Computed values

1. Ba3Sc(CO3)F7 (space group Cmcm, orthorhombic), hole-type charge carriers: r²SCAN + SOC (remark: The holes are so heavy that they may hop rather than move in bands, which the calculation assumes) (PF/τ)_max (300 K) 1.1 ×10¹⁰ W/(m K² s), (PF/τ)_max (600 K) 0.75 ×10¹⁰ W/(m K² s), (PF/τ)_max (900 K) 0.67 ×10¹⁰ W/(m K² s)
2. C14H18CdO12S2 (space group P-1), holes: HSE06 + SOC (remark: The holes are so heavy that they may hop rather than move in bands, which the calculation assumes) 300 K Seebeck coefficient when doped to 1e+18 carriers per cubic centimeter 674 μV K⁻¹, 300 K Seebeck coefficient when doped to 1e+19 carriers per cubic centimeter 476 μV K⁻¹, 300 K Seebeck coefficient when doped to 1e+20 carriers per cubic centimeter 280 μV K⁻¹, 300 K Seebeck coefficient when doped to 1e+21 carriers per cubic centimeter 101 μV K⁻¹
3. AcBi3S6 (space group P21/m, monoclinic), S on the Bi site (S_Bi), 2e (0.34, 0.25, 0.9): r²SCAN+rVV10 with HSE06 band edges (remark: further charges may be stable) (+/-) thermodynamic transition level above the valence band edge 1.11 eV, (+/-) thermodynamic transition level below the conduction band edge 0.93 eV
4. Rb3Y2HfS6 (space group C2/m, monoclinic): r²SCAN+rVV10 ε_2^inter(0.5 eV) 1.4, ε_2^inter(0.75 eV) 0.26, ε_2^inter(1 eV) 0.04, ε_2^inter(1.25 eV) 0.06, ε_2^inter(1.5 eV) 0.15, ε_2^inter(2 eV) 1.1
5. Cu6PaO8Cl (space group Fm-3m, cubic): DFT (r2SCAN) E_hull 0.0 meV per atom, cohesive energy per atom 4.83 eV per atom, volumetric mass density 6.40 g cm⁻³, formation enthalpy with spin-orbit coupling -1.474 eV per atom
6. K2CaCu6O2(AsO4)4 (space group C2, monoclinic): DFT (r2SCAN) DOS effective mass m_d* of the conduction band 6.9 m_e, effective conduction band density of states (300 K) 4.6e+20 cm^-3, energy separation to the next conduction band of the same spin 0.06 eV, m_h 23 m_e, valence-band density-of-states effective mass 8.8 m_e, 300 K effective density of valence-band states N_V 6.5e+20 cm^-3
7. (11-20)-oriented MgCdTeSe surface (space group R3m, rhombohedral), MgCdTeSe-terminated, with MgCdTeSe beneath, from the bulk band edges: r²SCAN+rVV10 surface electron affinity χ 3.94 eV
8. KAu(IO3)4 (space group P1, triclinic): DFT (r2SCAN) V/N 16.6 Å³/atom
9. (012)-oriented Ac2Au surface (space group Pnma, orthorhombic): DFT (r2SCAN) surface energy γ 0.76 J/m²
10. VOF (vanadium(III) oxyfluoride) (space group Pnma, orthorhombic): r²SCAN+U (remark: the magnetic order is undecided) net magnetic moment μ 0.67 μB/atom
11. Ge5Si (space group I-4m2, tetragonal), +1.6% isotropic strain within the (001) plane: rSCAN E_strained − E_unstrained 5.094 meV per atom, half-trace of the in-plane stress tensor (compression negative) 2.242 GPa
12. Na3LiTcO5 (space group P-1): DFT (r2SCAN) E_hull 1 meV per atom, cohesive energy per atom 4.35 eV per atom, volumetric mass density 3.80 g cm⁻³
13. Ba3Ho2Cu2PtO10 (space group C2/m, monoclinic): r²SCAN+U net magnetic moment excluding 4f moments 0.00 μB per formula unit
14. Ti2ON (space group P4/mmm, tetragonal): DFT (r2SCAN) V_zz(O) -0.08 ×10²¹ V/m², η_Q(O) 0.36, abs(C_Q) for O 0.049 MHz, highest O NQR frequency 0.014 MHz, V_zz(N) 0.06 ×10²¹ V/m², η_Q(N) 0.12
15. Au9InBi2 (space group P-1, triclinic): DFT (r2SCAN) Bi 6s electron count per atom (filled states) 1.9, barycentre of the filled part of the Bi 6s band referenced to the Fermi energy -11.02 eV, Bi 6p electron count per atom (filled states) 3.2, barycentre of the filled part of the Bi 6p band referenced to the Fermi energy -3.61 eV
16. (001)-oriented Ho2Zn(SO4)2(TeO3)2 surface (space group P-1, triclinic), Ho-terminated, with O beneath, from the bulk band edges: DFT (r2SCAN) (remark: 4f levels left out) valence band maximum below the vacuum level 7.65 eV